First-principles data

Within PBEsol+DMFT, TiTaCoSi2 [I-4m2] is found to have a Sommerfeld parameter γ of 31.020 mJ/(mol K²). ordered Sn$_{0.5}$Ge$_{0.5}$ [No. 186] was studied in r2SCAN, where its E$_{hull}$ equals 46 meV/atom, its cohesive energy equals 3.52 eV/atom, its Fermi-level density of states equals 0.01 per eV per atom, its Sommerfeld constant without mass enhancement equals 0.02 mJ/(mol K²), its density equals 5.53 g/cm^3 and its formation energy per atom including spin-orbit coupling equals 0.047 eV/atom. Ni$_2$RhZn [No. 139] was studied in r2SCAN, where its E$_{hull}$ equals 85 meV/atom, its cohesive energy equals 4.19 eV/atom, its Fermi-level density of states equals 0.60 per eV per atom, its Sommerfeld constant without mass enhancement equals 5.68 mJ/(mol K²) and its density equals 9.89 g/cm^3. Within r2SCAN, ScCoAs [No. 11] is found to have an E$_{hull}$ of 153 meV/atom, a cohesive energy of 4.78 eV/atom, a Fermi-level density of states of 0.43 per eV per atom, a Sommerfeld constant without mass enhancement of 3.03 mJ/(mol K²) and a density of 6.57 g/cm^3. Hf$_6$FeSe$_2$ [No. 189] was studied in r2SCAN, where its E$_{hull}$ equals 96 meV/atom, its cohesive energy equals 5.89 eV/atom, its Fermi-level density of states equals 0.47 per eV per atom, its Sommerfeld constant without mass enhancement equals 9.90 mJ/(mol K²), its density equals 12.71 g/cm^3 and its formation energy per atom including spin-orbit coupling equals -0.569 eV/atom. EuPt$_4$In [No. 216] was studied in r2SCAN, where its E$_{hull}$ equals 13 meV/atom, its cohesive energy equals 5.33 eV/atom, its Fermi-level density of states equals 0.58 per eV per atom, its Sommerfeld constant without mass enhancement equals 8.22 mJ/(mol K²), its density equals 15.6 g/cm^3 and its formation energy per atom including spin-orbit coupling equals -0.761 eV/atom. PdIn$_6$Sn$_2$ [No. 38] was studied in r2SCAN, where its cohesive energy equals 2.90 eV/atom, its Fermi-level density of states equals 0.43 per eV per atom, its Sommerfeld constant without mass enhancement equals 9.18 mJ/(mol K²), its density equals 7.65 g/cm^3 and its formation energy per atom including spin-orbit coupling equals -0.116 eV/atom. Within r2SCAN, LaAg4Ga8 [I4/mmm] is found to have an E$_{hull}$ of 89 meV/atom, a cohesive energy of 3.08 eV/atom, a Fermi-level density of states of 0.31 per eV per atom, a Sommerfeld constant without mass enhancement of 9.5 mJ/(mol K²) and a density of 7.80 g/cm^3. HfTa$_2$NbC$_3$ [No. 160] was studied in PBEsol+DMFT, where its Sommerfeld parameter γ equals 14.021 mJ/(mol K²). Within r2SCAN, amorphous Fe50Co36B14 (remark: a learned potential made the glass) is found to have a vibrational entropy (300 K) of 3.18 k_B per atom and a zero-point energy of 45.0 meV/atom. TiCo2Al3 [P4/mmm] was studied in r2SCAN, where its E$_{hull}$ equals 40 meV/atom, its cohesive energy equals 4.64 eV/atom, its Fermi-level density of states equals 0.45 per eV per atom, its Sommerfeld constant without mass enhancement equals 6.42 mJ/(mol K²) and its density equals 5.28 g/cm^3. Within a learned potential, quasi-harmonic to first order, at constant pressure, without any electrons' part, on a structure that the potential relaxed and DFT didn't, LaAlTeO$_6$ [No. 182] is found to have a constant-pressure heat capacity at 300 K from a machine-learning potential of 159.3 J/(mol K). Within r²SCAN+U, rhombohedral perovskite LaNiO$_3$ is found to have a C$_v$(50 K) of 16.5 J/(mol K), a C$_v$(100 K) of 45.0 J/(mol K), a C$_v$(200 K) of 85.5 J/(mol K), a C$_v$(298 K) of 103.0 J/(mol K), a C$_v$(600 K) of 118.5 J/(mol K) and a C$_v$(1000 K) of 122.5 J/(mol K). VWTaRu [No. 216] was studied in PBEsol, where its wavenumber of the lowest-lying optical phonon at the Brillouin zone centre (negative if imaginary) equals 169.3 cm⁻¹, its mean linear thermal expansivity at 300 K equals 6.231 ×10⁻⁶ K⁻¹, its Gruneisen gamma at 300 K equals 1.860, its constant-pressure heat capacity at 300 K equals 96.84 J/(mol K) and its S at 298.15 K equals 127.24 J/(mol K). Within PBEsol+DMFT, ordered Hf$_{0.5}$Zr$_{0.5}$Fe$_2$ [No. 216] (on the lattice of HfFe4Pd) is found to have a Sommerfeld parameter γ of 27.198 mJ/(mol K²). ThMgZn [No. 189] was studied in r2SCAN, where its E$_{hull}$ equals 0.0 meV/atom, its cohesive energy equals 3.23 eV/atom, its Fermi-level density of states equals 0.49 per eV per atom, its Sommerfeld constant without mass enhancement equals 3.45 mJ/(mol K²), its density equals 7.50 g/cm^3 and its formation energy per atom including spin-orbit coupling equals -0.198 eV/atom.